Within r2SCAN+SOC, RbBa2LaTe4 [P2/m] is found to have a valence-band spin splitting of 0.00 meV, a valence-band linear Rashba/Dresselhaus spin-splitting coefficient of 0.00 eV Å, a SOC-induced conduction-band spin splitting of 0.00 meV and a spin-splitting coefficient α for conduction electrons of 0.00 eV Å. CsRbTiSe2S [C2/m] was studied in r2SCAN+SOC, where its valence-band spin splitting equals 0.00 meV, its valence-band linear Rashba/Dresselhaus spin-splitting coefficient equals 0.00 eV Å, its SOC-induced conduction-band spin splitting equals 0.00 meV and its spin-splitting coefficient α for conduction electrons equals 0.00 eV Å. Within r2SCAN+SOC, Rb2ZnGeCl6 [R-3] is found to have a valence-band spin splitting of 0.00 meV, a valence-band linear Rashba/Dresselhaus spin-splitting coefficient of 0.00 eV Å, a SOC-induced conduction-band spin splitting of 0.00 meV and a spin-splitting coefficient α for conduction electrons of 0.00 eV Å. Within r2SCAN+SOC, CsYCdSe3 [Cmcm] is found to have a valence-band spin splitting of 0.00 meV, a valence-band linear Rashba/Dresselhaus spin-splitting coefficient of 0.00 eV Å, a SOC-induced conduction-band spin splitting of 0.00 meV and a spin-splitting coefficient α for conduction electrons of 0.00 eV Å. Within r2SCAN+SOC, C8H8O2 [P-1] is found to have a valence-band spin splitting of 0.00 meV, a valence-band linear Rashba/Dresselhaus spin-splitting coefficient of 0.00 eV Å, a SOC-induced conduction-band spin splitting of 0.00 meV and a spin-splitting coefficient α for conduction electrons of 0.00 eV Å. Within r2SCAN+SOC, Sr5Sn2P6 [Pbam] is found to have a valence-band spin splitting of 0.00 meV, a valence-band linear Rashba/Dresselhaus spin-splitting coefficient of 0.00 eV Å, a SOC-induced conduction-band spin splitting of 0.00 meV and a spin-splitting coefficient α for conduction electrons of 0.00 eV Å. Within r2SCAN+SOC, C6H12N2S2 [P21/c] is found to have a valence-band spin splitting of 0.00 meV, a valence-band linear Rashba/Dresselhaus spin-splitting coefficient of 0.00 eV Å, a SOC-induced conduction-band spin splitting of 0.00 meV and a spin-splitting coefficient α for conduction electrons of 0.00 eV Å. Rb3AlBi2 [Ibam] was studied in r2SCAN+SOC, where its valence-band spin splitting equals 0.00 meV, its valence-band linear Rashba/Dresselhaus spin-splitting coefficient equals 0.00 eV Å, its SOC-induced conduction-band spin splitting equals 0.00 meV and its spin-splitting coefficient α for conduction electrons equals 0.00 eV Å. Pb3ZrTi2O9 [Pmm2] was studied in r2SCAN+SOC, where its valence-band spin splitting equals 13 meV, its valence-band linear Rashba/Dresselhaus spin-splitting coefficient equals 0.40 eV Å, its SOC-induced conduction-band spin splitting equals 2 meV and its spin-splitting coefficient α for conduction electrons equals 0.10 eV Å. Na6SnI8 [Fm-3m] was studied in r2SCAN+SOC, where its valence-band spin splitting equals 0.00 meV, its valence-band linear Rashba/Dresselhaus spin-splitting coefficient equals 0.00 eV Å, its SOC-induced conduction-band spin splitting equals 0.00 meV and its spin-splitting coefficient α for conduction electrons equals 0.00 eV Å. SrZn2N2 [P-3m1] was studied in r2SCAN+SOC, where its valence-band spin splitting equals 0.00 meV, its valence-band linear Rashba/Dresselhaus spin-splitting coefficient equals 0.00 eV Å, its SOC-induced conduction-band spin splitting equals 0.00 meV and its spin-splitting coefficient α for conduction electrons equals 0.00 eV Å. AgCd2InS4 [I-42m] was studied in r2SCAN+SOC, where its valence-band spin splitting equals 1 meV, its valence-band linear Rashba/Dresselhaus spin-splitting coefficient equals 0.05 eV Å and its SOC-induced conduction-band spin splitting equals 0.00 meV. Within r2SCAN+SOC, lithium hexathiohypodiphosphate [P-3m1] is found to have a valence-band spin splitting of 0.00 meV, a valence-band linear Rashba/Dresselhaus spin-splitting coefficient of 0.00 eV Å, a SOC-induced conduction-band spin splitting of 0.00 meV and a spin-splitting coefficient α for conduction electrons of 0.00 eV Å. C8H18BrLiN2O4 [Fdd2] was studied in r2SCAN+SOC, where its valence-band spin splitting equals 13 meV and its SOC-induced conduction-band spin splitting equals 1 meV. Within r2SCAN+SOC, InGaSeS [P3m1] is found to have a valence-band spin splitting of 29 meV, a valence-band linear Rashba/Dresselhaus spin-splitting coefficient of 0.27 eV Å, a SOC-induced conduction-band spin splitting of 0.00 meV and a spin-splitting coefficient α for conduction electrons of 0.22 eV Å. AgAuO2 [C2/m] was studied in r2SCAN+SOC, where its valence-band spin splitting equals 0.00 meV, its valence-band linear Rashba/Dresselhaus spin-splitting coefficient equals 0.00 eV Å, its SOC-induced conduction-band spin splitting equals 0.00 meV and its spin-splitting coefficient α for conduction electrons equals 0.00 eV Å. Within r2SCAN+SOC, C20H36N6NiS2 [P-1] is found to have a valence-band spin splitting of 0.00 meV, a valence-band linear Rashba/Dresselhaus spin-splitting coefficient of 0.00 eV Å, a SOC-induced conduction-band spin splitting of 0.00 meV and a spin-splitting coefficient α for conduction electrons of 0.00 eV Å. Within r2SCAN+SOC, KHg2O2I [P6222] is found to have a valence-band spin splitting of 5 meV, a valence-band linear Rashba/Dresselhaus spin-splitting coefficient of 0.08 eV Å and a SOC-induced conduction-band spin splitting of 0.00 meV. LiAg2GaF6 [P21/c] was studied in r2SCAN+SOC, where its valence-band spin splitting equals 0.00 meV, its valence-band linear Rashba/Dresselhaus spin-splitting coefficient equals 0.00 eV Å, its SOC-induced conduction-band spin splitting equals 0.00 meV and its spin-splitting coefficient α for conduction electrons equals 0.00 eV Å. Within r2SCAN+SOC, C30H28N6NiO4S2 [P-1] is found to have a valence-band spin splitting of 0.00 meV, a valence-band linear Rashba/Dresselhaus spin-splitting coefficient of 0.00 eV Å, a SOC-induced conduction-band spin splitting of 0.00 meV and a spin-splitting coefficient α for conduction electrons of 0.00 eV Å. Within r2SCAN+SOC, NaBaB5O9 [P21/c] is found to have a valence-band spin splitting of 0.00 meV, a valence-band linear Rashba/Dresselhaus spin-splitting coefficient of 0.00 eV Å, a SOC-induced conduction-band spin splitting of 0.00 meV and a spin-splitting coefficient α for conduction electrons of 0.00 eV Å. CH3CsN2O [P212121] was studied in r2SCAN+SOC, where its valence-band spin splitting equals 0.00 meV and its SOC-induced conduction-band spin splitting equals 0.00 meV. Within r2SCAN+SOC, C12H9BrN2 [P-1] is found to have a valence-band spin splitting of 0.00 meV, a valence-band linear Rashba/Dresselhaus spin-splitting coefficient of 0.00 eV Å, a SOC-induced conduction-band spin splitting of 0.00 meV and a spin-splitting coefficient α for conduction electrons of 0.00 eV Å. Within r2SCAN+SOC, InSnS3 [P-31m] is found to have a valence-band spin splitting of 0.00 meV, a valence-band linear Rashba/Dresselhaus spin-splitting coefficient of 0.00 eV Å, a SOC-induced conduction-band spin splitting of 0.00 meV and a spin-splitting coefficient α for conduction electrons of 0.00 eV Å. Within r2SCAN+SOC, CdAsP [I212121] is found to have a valence-band spin splitting of 19 meV, a SOC-induced conduction-band spin splitting of 0.00 meV and a spin-splitting coefficient α for conduction electrons of 0.05 eV Å. RbK3Au2Sb2 [Pm] was studied in r2SCAN+SOC, where its valence-band spin splitting equals 0.00 meV, its SOC-induced conduction-band spin splitting equals 0.00 meV and its spin-splitting coefficient α for conduction electrons equals 0.22 eV Å. Within r2SCAN+SOC, Tl4Sb2S5 [Cm] is found to have a valence-band spin splitting of 2 meV, a SOC-induced conduction-band spin splitting of 29 meV and a spin-splitting coefficient α for conduction electrons of 0.49 eV Å. Within r2SCAN+SOC, SnTeS4 [P2/m] is found to have a valence-band spin splitting of 0.00 meV, a valence-band linear Rashba/Dresselhaus spin-splitting coefficient of 0.00 eV Å, a SOC-induced conduction-band spin splitting of 0.00 meV and a spin-splitting coefficient α for conduction electrons of 0.00 eV Å. CsRbK2OCl2 [I4mm] was studied in r2SCAN+SOC, where its valence-band spin splitting equals 0.00 meV and its SOC-induced conduction-band spin splitting equals 0.00 meV. C14H26N2O8 [C2] was studied in r2SCAN+SOC, where its valence-band spin splitting equals 1 meV and its SOC-induced conduction-band spin splitting equals 0.00 meV. TiP4O12 [C2/c] was studied in r2SCAN+SOC, where its valence-band spin splitting equals 0.00 meV, its valence-band linear Rashba/Dresselhaus spin-splitting coefficient equals 0.00 eV Å, its SOC-induced conduction-band spin splitting equals 0.00 meV and its spin-splitting coefficient α for conduction electrons equals 0.00 eV Å. Ca3SiO [Imma] was studied in r2SCAN+SOC, where its valence-band spin splitting equals 0.00 meV, its valence-band linear Rashba/Dresselhaus spin-splitting coefficient equals 0.00 eV Å, its SOC-induced conduction-band spin splitting equals 0.00 meV and its spin-splitting coefficient α for conduction electrons equals 0.00 eV Å.